First-principles data

r2SCAN meta-GGA run on Ba₃Bi₂O₇ (I4/mmm) finished: theoretical band gap = 0.0 eV
r2SCAN meta-GGA run on CaLaCu₂ (Fm3̄m) finished: mean Bader basin volume (Ca) = 14.6 Å³, mean Bader basin volume (La) = 24.6 Å³, mean Bader basin volume (Cu) = 26.5 Å³
r2SCAN meta-GGA run on BaPd (P6₃/mmc) finished: plasma frequency = 1.95 eV, rms Fermi velocity = 4.43 ×10⁵ m/s, resistivity times mean free path = 61.9 ×10⁻¹⁶ Ω m², lowest plasma frequency = 1.73 eV, highest plasma frequency = 2.05 eV, resistivity times mean free path along best axis = 54.3 ×10⁻¹⁶ Ω m²
HSE06 hybrid DFT run on Dy₂O₃ (Ia3̄), V_O defect (remark: 4f levels left out) finished: transition level above valence band (+2/+1) = 3.07 eV, transition level below conduction band (+2/+1) = 2.41 eV, transition level above valence band (+1/0) = 4.18 eV, transition level below conduction band (+1/0) = 1.31 eV, transition level above valence band (0/-1) = 5.38 eV, transition level below conduction band (0/-1) = 0.11 eV
r2SCAN meta-GGA run on Hf6NS (R-3) finished: interband ε2 (3 eV) = 15, interband ε2 (5 eV) = 6.2
HSE06 hybrid DFT run on Cu2ZnSiS4 (Pc), S 2p3/2 core level finished: binding energy from the valence band top = 161.38 eV
r2SCAN and HSE06 run on CsVP₂S₇ (C2) finished: largest shear thickness coupling k2 = 7.0 %, largest clamped film e31f = 0.37 C/m², largest harvesting figure = 1.3 GPa
r2SCAN meta-GGA run on Cs3KSnO4 (P21/c) finished: volume = 24 Å³ per atom